Computed values

Task: estimate the HSE06 result for hexagonal Pt2Si3 (space group No. 194).
Answer: N(E) within ~0.2 eV of E_F 0.207 states/eV per atom